HSE06+D3 predicts that BrI₂Sc [C2/m, No. 12] (pressure: 3 GPa) has a maximum distance from Sc to its first-shell neighbors of 2.834 Å and a volume change of -13.77 %.